Simulation summary

According to PET-OMat-S+D3(BJ) (machine-learned potential), Bi₄Sb₂Se₄S₂Te₃ (space group P1̄) has a cell volume (15 atoms) of 431.8 Å³ and a volume per atom of 28.79 Å³.
At the r²SCAN+rVV10 level, RbAu₂Br₇ (space group P1) shows a unit-cell volume (Z = 1) of 311.7 Å³.
At the r2SCAN level, LuCuSn (space group F4̄3m) shows a cell volume (Z = 4) of 256.2 Å³ and a volume per atom of 21.35 Å³.
At the GFN1-xTB (tight binding) level, zinc-blende AlAs (space group F-43m) shows a unit cell volume of 173.6 Å³, a number of atoms in the cell of 8 and a volume per atom of 21.70 Å³.
At the HSE06 level, Sr₂MoH₆ (space group R3̄m) shows a cell volume (hexagonal axes, 27 atoms) of 356.1 Å³.
At the r2SCAN level, RuOF₃ (space group Immm) shows a cell volume V of 281.8 Å³ and a number of formula units Z of 4.
According to r2SCAN, tetragonal Ni₁₂P₅ has a volume of the conventional unit cell of 366.2 Å³ and a number of formula units Z of 2.
According to PBE+D3, wurtzite InSb (space group P6₃mc) has a unit-cell volume (4 atoms) of 143.5 Å³ and a volume per atom of 35.87 Å³.
According to r²SCAN+SOC, SrSnS₂F (space group P4/nmm) has a unit cell volume (Z = 2) of 214.5 Å³.
At the r2SCAN level, La₂NiPtO₆ (space group P2₁/c) shows a volume of the unit cell of 248.6 Å³ and a number of atoms in the cell of 20.
At the PBEsol level, NdVGe₃ (space group P6₃/mmc) shows a conventional cell volume (Z = 2) of 183.6 Å³.
At the HISS level, BeAg2GeSe4 (space group I-42m) shows a unit cell volume of 366.4 Å³ and a number of formula units Z of 2.
According to BEEF-vdW, Sr₅Se₃STe (space group Cm) has a cell volume V of 651.3 Å³ and a number of formula units Z of 2.
According to r2SCAN, Sr₂Lu₂O₅ (space group P3̄m1) has a volume of the conventional unit cell of 132.5 Å³ and a number of atoms in the cell of 9.
At the r2SCAN level, PdHfO₄ (space group P2₁/c) shows a unit-cell volume (72 atoms) of 792.7 Å³.
At the PBE level, ScPb₂SbO₆ (space group I4/mmm) shows a conventional cell volume (Z = 2) of 274.2 Å³ and a volume per atom of 13.71 Å³.
At the PBEsol level, ZnSnO₃ (space group Pnma) shows a volume of the conventional unit cell (Z = 4) of 221.4 Å³.
According to HSE06, TiIr2 (space group C2/m) has a unit cell volume of 172.3 Å³ and a number of atoms in the cell of 12.
At the optPBE-vdW level, hexagonal WC (space group P6̄m2) shows a unit cell volume of 21.31 Å³ and a number of atoms in the cell of 2.
At the r²SCAN0 level, Heusler Co₂MnSi (space group Fm3̄m) shows a volume of the conventional unit cell (16 atoms) of 190.7 Å³.
According to r2SCAN, ReIr₃Pt₂ (space group P2/m) has a unit cell volume (12 atoms) of 175.2 Å³ and a volume per atom of 14.60 Å³.
At the HSEsol level, Ti₄SiC₂ (space group Cmcm) shows a unit-cell volume of 343.4 Å³ and a number of atoms in the cell of 28.
According to PET-MAD-S 1.6 (machine-learned potential), ZrMoWN₃ (space group Cmc2₁) has a unit-cell volume of 259.7 Å³, a number of formula units Z of 4 and a volume per atom of 10.82 Å³.
At the r²SCAN+rVV10 level, FeTe (space group Cmc21) shows a unit-cell volume (8 atoms) of 221.4 Å³ and a volume per atom of 27.68 Å³.
According to r2SCAN, YbRu2P2 (space group I4/mmm) has a cell volume V (10 atoms) of 155.7 Å³.
According to HSE06, LiAlSiS₄ (space group I4̄) has a conventional cell volume of 291.8 Å³, a number of atoms in the cell of 14 and a volume per atom of 20.84 Å³.
At the PBEsol level, tetragonal scheelite BiVO₄ (space group I4₁/a) shows a cell volume V (24 atoms) of 302.0 Å³ and a volume per atom of 12.58 Å³.
At the HSE06 level, VTaGe₄ (space group C2/m) shows a unit cell volume of 182.2 Å³ and a number of formula units Z of 2.
According to r2SCAN, Zr₄Os₂N (space group Fd3̄m) has a unit-cell volume of 1902 Å³ and a number of atoms in the cell of 112.
According to r2SCAN, LiYScIr (space group P4/nmm) has a volume of the conventional unit cell (8 atoms) of 152.8 Å³.
At the r2SCAN level, YGeSbTe4 (space group Cm) shows a cell volume V of 486.5 Å³ and a number of formula units Z of 2.
According to r²SCAN+U+rVV10, TlV₂Cl₆ (space group C2/m) has a volume of the unit cell (18 atoms) of 479.3 Å³.